DFT results

formula & symmetry & system & method & cleavage energy [J/m²] \\
\hline
rhombohedral SnGeTe₂ & R3m, #160 & two-dimensional (2D) nanosheet, 1L & rev-vdW-DF2 & 0.48 \\